Ca$_{3}$BN$_{3}$ (P4/mmm, #123), nitrogen antisite on the boron site; r2SCAN with HSE06 band edges (remark: further charges may be stable); zero-phonon line energy E$_{ZPL}$ for capture of a hole by the defect with charge -1: 1.08 eV; relaxation energy for hole capture in charge state -1: 0.86 eV; mean phonon energy ħω for hole capture at q = -1: 82 meV; lower bound on the Huang–Rhys factor S for hole capture in charge state -1: 10.5; classical hole capture barrier from the configuration coordinate diagram (initial charge -1): 0.01 eV